Computed values

Formula  Symmetry  Functional  Result
tetragonal Sr2MgCu4Si3  No. 115  r2SCAN  formation energy from the elements -0.29 eV/atom
GaAlN2  P3m1  r2SCAN  gallium 4s occupation number per atom 0.7; centroid of the occupied Ga 4s PDOS (E_VBM = 0) -7.13 eV; gallium 4p occupation number per atom 1.0; centroid of the occupied Ga 4p PDOS (E_VBM = 0) -3.15 eV; aluminum 3p occupation number per atom 0.8; centroid of the occupied Al 3p PDOS (E_VBM = 0) -3.23 eV
monoclinic La2CeBr6  No. 12  r2SCAN+rVV10  conduction-band effective mass 1.30 m0
monoclinic AuGe13Si17P  No. 6  r2SCAN  Vzz(P) -5.29 ×10²¹ V/m²; ηQ(P) 0.40